- (100) Th3P4-type La3Te4 surface, terminated by half a layer of La over 2 Te: r2SCAN+rVV10 outer atoms move out from slab middle (La) -0.38 Å
- (100) tetragonal Co4TbB4 surface (space group P4_2/nmc), terminated by B over half a layer of Co and TbCo2B2: r2SCAN outer atoms move out from slab middle (B) -0.39 Å
- Ba2Fe2N3 (space group Cmce), (110) surface, ending in half a plane of N over Ba: r2SCAN outer atoms move out from slab middle (N) -0.70 Å
- (100) cubic Sn3Ca surface (space group Pm-3m), terminated by half a layer of Sn over CaSn: r2SCAN outer atoms move out from slab middle (Sn) -0.12 Å
- SmCu4Ag (space group F-43m), (110) surface, ending in half a plane of Cu over SmCu2Ag: r2SCAN outer atoms move out from slab middle (Cu) -0.20 Å
- (103) tetragonal Ni2NdAs2 surface (space group I4/mmm), terminated by Ni over As: r2SCAN outer atoms move out from slab middle (Ni) -0.44 Å
- (011) orthorhombic Ga2SrS4 surface (space group Cccm), terminated by 2 S over Ga: r2SCAN outer atoms move out from slab middle (S) 0.07 Å
- (210) orthorhombic Sr2BN2F surface (space group Pnma), terminated by N over F: r2SCAN outer atoms move out from slab middle (N) -0.39 Å
- serrabrancaite (MnPO4·H2O), (001) surface plane, terminated by half a layer of Mn over O: r2SCAN+U outer atoms move out from slab middle (Mn) -1.19 Å
- α-Mg3Bi2 (space group P-3m1), (0001) surface, ending in half a plane of Mg over Bi: r2SCAN+rVV10 outer atoms move out from slab middle (Mg) -1.09 Å
- (10-10) hexagonal MnK6S4 surface (space group P6_3mc), terminated by K over 2 K: r2SCAN+rVV10 outer atoms move out from slab middle (K) -0.19 Å
- (10-11) rhombohedral YLa3O6 surface (space group R-3), terminated by half a layer of Y over O: r2SCAN outer atoms move out from slab middle (Y) 0.03 Å
- (10-1) monoclinic double perovskite NbScSr2O6 surface, terminated by O over O and O: r2SCAN outer atoms move out from slab middle (O) -0.34 Å
- Ho6Ni2Sn (space group Immm), (100) surface, ending in Ho over Ho and Ho2Ni2Sn: r2SCAN outer atoms move out from slab middle (Ho) -0.34 Å
- Fe3Al2Si4 (space group Cmcm), (100) surface, ending in Fe3Al2Si4 over Fe3Al2Si4: r2SCAN outer atoms move out from slab middle (Al) 0.02 Å
- (21-30) hexagonal Ba3N surface (space group P6_3/mcm), terminated by Ba over Ba, Ba and 2 N: r2SCAN+rVV10 outer atoms move out from slab middle (Ba) -0.07 Å
- (001) monoclinic Pd2Ba3Sb4 surface (space group C2/m), terminated by Sb over Ba: r2SCAN+rVV10 outer atoms move out from slab middle (Sb) -0.04 Å
- (20-1) monoclinic NiFe surface (space group C2/m), terminated by Fe over Ni: r2SCAN outer atoms move out from slab middle (Fe) -0.17 Å
- (001) orthorhombic VTi3C3 surface (space group Cmcm), terminated by VTi3C3 over VTi3C3: r2SCAN outer atoms move out from slab middle (Ti) -0.11 Å, outer atoms move out from slab middle (V) -0.09 Å, outer atoms move out from slab middle (C) 0.07 Å
- (010) monoclinic ScSr2SbO6 surface, terminated by 2 O over Sr2ScSbO2: r2SCAN outer atoms move out from slab middle (O) -0.29 Å
- (100) orthorhombic SrSi6 surface (space group Cmcm), terminated by SrSi6 over SrSi6: r2SCAN outer atoms move out from slab middle (Sr) 0.23 Å
- (010) orthorhombic IrV surface, terminated by half a layer of V over Ir: r2SCAN outer atoms move out from slab middle (V) -0.19 Å
- FeGa2Se4 (space group P-42m), (001) surface, ending in half a plane of Fe over 2 Se: r2SCAN outer atoms move out from slab middle (Fe) -2.73 Å
- (110) L21 InAu2Sc surface, terminated by InAu2Sc over InAu2Sc: r2SCAN outer atoms move out from slab middle (Sc) -0.08 Å, outer atoms move out from slab middle (Au) -0.02 Å, outer atoms move out from slab middle (In) 0.15 Å
- (01-11) trigonal Zn2CaN2 surface (space group P-3m1), terminated by N over CaZn2: r2SCAN outer atoms move out from slab middle (N) 0.11 Å
- CaMgOS (space group Pca21), (120) surface, ending in CaS over MgO: r2SCAN outer atoms move out from slab middle (Ca) -0.13 Å, outer atoms move out from slab middle (S) 0.03 Å
- (10-10) trigonal KLaFeC6N6 surface (space group P-31c), terminated by 2 N over KLaN2: r2SCAN outer atoms move out from slab middle (N) 0.04 Å
- (10-10) trigonal V2MgAg2BaO8 surface (space group P-3), terminated by AgO (out of AgVO2) over VO (out of AgVO2) and O: r2SCAN outer atoms move out from slab middle (Ag) -0.28 Å, outer atoms move out from slab middle (O) -0.03 Å
- (111) cubic MoKCs2F6 surface (space group Fm-3m), terminated by half a layer of K over Cs: r2SCAN+U outer atoms move out from slab middle (K) -0.09 Å
- (001) monoclinic SnCaSr2Te4 surface (space group P2/m), terminated by half a layer of SrSn over 2 Te: r2SCAN+rVV10 outer atoms move out from slab middle (Sr) -0.40 Å, outer atoms move out from slab middle (Sn) -0.47 Å
- V6O11 (space group P-1), (001) surface, ending in O over O and 2 V: r2SCAN outer atoms move out from slab middle (O) 0.14 Å
- hcp Zn (space group P63/mmc), (10-11) surface, ending in Zn over Zn: r2SCAN outer atoms move out from slab middle (Zn) 0.11 Å